First-principles data

* zinc indium manganese oxide (Zn₂InMn₃O₈) (space group #166): PBE+U (remark: another spin order may be lower) magnetic moment per formula unit 12.00 μB
* dimanganese phosphide (space group #129): LDA (remark: not the ground state) magnetic moment per formula unit 4.34 μB
* As1 Cl6 Li1 (space group #148): r²SCAN+rVV10 magnetic moment per formula unit 0.00 μB
* Fe2SBr2 (space group Ibam): r²SCAN+rVV10 magnetic moment per formula unit 0.00 μB
* Hf-Ir compound Hf₃Ir (space group #121): r²SCAN+rVV10 (remark: the magnetic order is undecided) magnetic moment per formula unit 0.2 μB
* VCo (space group Pm-3m): AM05 magnetic moment per formula unit 1.78 μB
* Ba-Tl-Bi compound Ba₂TlBi₂ (space group #71): r²SCAN magnetic moment per formula unit 0.00 μB
* C2 N5 Ti4 V3 (space group #139): r²SCAN magnetic moment per formula unit 0.00 μB
* cesium scandium manganese chloride (CsScMnCl₆) (space group #149): TASK magnetic moment per formula unit 5.00 μB
* rubidium ytterbium silicide (Rb₂Yb₅Si₁₂) (space group #115): r²SCAN+rVV10 magnetic moment per formula unit 0.00 μB
* uranium copper arsenide (UCuAs₂) (space group #129): PBEsol+SOC (remark: other calculations of this phase find no net moment) magnetic moment per formula unit 1.67 μB
* sodium magnesium molybdenum oxide (Na₃Mg₂Mo₃O₈) (space group #199): r²SCAN+U magnetic moment per formula unit 0.00 μB
* BaCdTlH (space group P4/nmm): rev-vdW-DF2 magnetic moment per formula unit 0.00 μB
* Pr-Pt compound PrPt₅ (space group #65): GGA-PBEsol (remark: another spin order may be lower) magnetic moment per formula unit 1.92 μB
* As1 Sb1 Se3 (space group #14): r²SCAN+rVV10 magnetic moment per formula unit 0.00 μB
* manganese aluminum silicide (MnAlSi) (space group #129): BLYP magnetic moment per formula unit 1.58 μB
* lithium rhodium oxide (Li₃RhO₄) (space group #65): OFR2 (remark: not the ground state) magnetic moment per formula unit 1.98 μB
* hafnium niobium indium antimonide (HfNb₅InSb) (space group #25): GGA-PBEsol magnetic moment per formula unit 0.00 μB
* TaNbS2Cl2 (space group Pm): vdW-DF-cx magnetic moment per formula unit 0.00 μB
* barium strontium titanium oxide (Ba₂SrTi₂O₇) (space group #139): r²SCAN magnetic moment per formula unit 0.00 μB
* barium monogermanide (space group #19): r²SCAN magnetic moment per formula unit 0.00 μB
* Ti3Ta2Al15 (space group I4/mmm): GGA-PBE magnetic moment per formula unit 0.00 μB
* FeZn2Al3 (space group R-3c): GGA-PBE magnetic moment per formula unit 0.49 μB
* gadolinium magnesium zirconium oxide (Gd₂MgZrO₆) (space group #14): HSE (remark: the magnetic order is undecided) magnetic moment per formula unit 0.00 μB
* TaVSe5 (space group Pm): r²SCAN+D3(BJ)-ATM magnetic moment per formula unit 0.46 μB
* manganese fluoride (Mn₂F₅) (space group #63): r²SCAN+U magnetic moment per formula unit 0.00 μB
* Sc4Hf3O12 (space group R3): GGA-PBE magnetic moment per formula unit 0.00 μB
* indium thorium molybdenum nitride (InThMo₂N₅) (space group #143): r²SCAN magnetic moment per formula unit 0.00 μB
* Al1 Si2 Te5 Tl1 (space group #1): r²SCAN+rVV10 magnetic moment per formula unit 0.00 μB
* Zr3P2Te2 (space group R-3m): r²SCAN+rVV10 magnetic moment per formula unit 0.00 μB
* Fe-Ir compound Fe₈Ir (space group #148): r²SCAN magnetic moment per formula unit 22.4 μB
* tetragonal triiron boride (space group #82): r²SCAN magnetic moment per formula unit 7.27 μB